| Formula | Symmetry | Functional | Mean distance from Se to its 6 nearest neighbours [Å] |
|---|---|---|---|
| Ba2SrMgSe4 | P2/m | HSE06 | 3.140 |